Computed values

ScSbN [Cmce] by r²SCAN+rVV10 -> energy of formation -1.43 eV per atom